formula, symmetry, method, unit cell volume (hexagonal axes) [Å³], number of formula units Z
rhombohedral Zr₆CSb, R3̄, MACE-MPA-0 (machine-learned potential), 492.9, 3